r2SCAN meta-GGA predicts that Zn₂Y₃Ca₂N₅ (I4/mmm) has an avg. imaginary dielectric constant from band-to-band transitions (800–2500 nm) of 5.9, a ⟨σ_abs⟩/V over the 700–1350 nm band for a small sphere in H₂O of 14.8 μm² per μm³ and a ⟨σ_abs⟩/V over the 400–700 nm band for a small sphere in H₂O of 12.0 μm² per μm³.